Calculated properties

vdW-DF3-opt1 gives V2Pb (space group I4/mmm) a calculated energy gap of 0.0 eV. r2SCAN with spin–orbit coupling predicts that D022 VAl3 (space group I4/mmm) (remark: The undoped crystal's own electrons and holes change the coefficient by 10 μV/K or more up to 10²¹ per cm³ at 300 K, up to 10²¹ at 600 K and up to 10²¹ at 900 K, and the second set's often at heavier doping and lower temperature too. Those values hang on the overlap, and on giving electrons and holes the same relaxation time. HSE06 gives these bands no gap) has a ratio of a-axis electrical conductivity to relaxation time at 300 K without doping of 24 ×10¹⁸ per Ω m s, a ratio of a-axis electrical conductivity to relaxation time at 600 K without doping of 32 ×10¹⁸ per Ω m s, a ratio of a-axis electrical conductivity to relaxation time at 900 K without doping of 40 ×10¹⁸ per Ω m s, a ratio of c-axis electrical conductivity to relaxation time at 300 K without doping of 33 ×10¹⁸ per Ω m s, a ratio of c-axis electrical conductivity to relaxation time at 600 K without doping of 42 ×10¹⁸ per Ω m s and a ratio of c-axis electrical conductivity to relaxation time at 900 K without doping of 51 ×10¹⁸ per Ω m s. r2SCAN+rVV10 shifted to the HSE06 gap predicts that Cs3Pb2Cl4F3 (space group Imm2) has a long-wavelength refractive index of 1.75, an ion-clamped dielectric constant of 3.05, an optical constant n at 589 nm of 1.79, a birefringence in the long-wavelength limit of 0.146, a birefringence at 589 nm of 0.179 and an Abbe's number of 23. r2SCAN+rVV10 predicts that C₄H₁₈Cl₃GdN₆O₈ (space group C2/c, monoclinic) has an effective density of states for holes at T = 300 K of 1.4e+21 cm⁻³, an energy separation to the next valence band of the same spin of 0.00 eV and an absolute energy difference between the majority- and minority-spin VBMs of 0.00 eV. r2SCAN predicts that the (110) surface of rutile O₂Ti (terminated by O over Ti₂O₂) has a depth of empty surface states below the conduction band minimum of 0.15 eV and a mean in-plane tensile surface stress of 1.2 N/m. r2SCAN+rVV10 gives Co₃NbP₂ (space group Pm, monoclinic) a net magnetic moment μ of 0.3 Bohr magnetons per atom. r2SCAN predicts that Pd₄SrZn₈ (space group I4/mmm, tetragonal) has a zz component of the Sr electric-field-gradient tensor in its principal axis system of 4.70 ×10²¹ V/m², a quadrupole asymmetry parameter for strontium of 0.00, a size of the Sr NMR quadrupolar coupling CQ of 34.6 MHz, a position of the highest-frequency peak in the strontium NQR spectrum of 5.77 MHz, a zz component of the Pd electric-field-gradient tensor in its principal axis system of -7.91 ×10²¹ V/m² and a quadrupole asymmetry parameter for palladium of 0.31. r2SCAN with HSE06 band edges predicts that a N atom occupying an O lattice site (N_{O}) in brannerite-type MgO₆V₂ (site 4i at 0.31 0 0.44) has an emission FWHM at 300 K for electron capture in charge state 0 of 0.60 eV.